Calculated properties

NbVS4 (space group Cmm2) | r2SCAN+rVV10 | ⟨q_Bader⟩(Nb): 1.81 e | ⟨q_Bader⟩(V): 1.48 e | ⟨q_Bader⟩(S): -0.82 e
Ca2Pt4AlSi3 (space group P-4m2) | DFT-r2SCAN | ⟨q_Bader⟩(Ca): 1.43 e | ⟨q_Bader⟩(Pt): -1.83 e | ⟨q_Bader⟩(Al): 1.98 e | ⟨q_Bader⟩(Si): 0.82 e
Ta5GaGe2 (space group I4/mcm) | DFT-r2SCAN | ⟨q_Bader⟩(Ta): 0.69 e | ⟨q_Bader⟩(Ga): -0.96 e | ⟨q_Bader⟩(Ge): -1.24 e
FrSeH (space group I4/m) | r2SCAN+rVV10 | ⟨q_Bader⟩(Fr): 0.80 e | ⟨q_Bader⟩(H): -0.12 e | ⟨q_Bader⟩(Se): -0.68 e
Ag2Zn3 (space group Immm) | DFT-r2SCAN | ⟨q_Bader⟩(Ag): -0.20 e | ⟨q_Bader⟩(Zn): 0.13 e
Ni2ZnAs (space group P21/c) | DFT-r2SCAN | ⟨q_Bader⟩(Ni): -0.06 e | ⟨q_Bader⟩(Zn): 0.33 e | ⟨q_Bader⟩(As): -0.21 e
CaVGe3 (space group P63/mmc) | DFT-r2SCAN | ⟨q_Bader⟩(Ca): 1.38 e | ⟨q_Bader⟩(V): 0.88 e | ⟨q_Bader⟩(Ge): -0.76 e
TbNiAl (space group P-62m) | DFT-r2SCAN | ⟨q_Bader⟩(Tb): 1.37 e | ⟨q_Bader⟩(Ni): -1.97 e | ⟨q_Bader⟩(Al): 0.60 e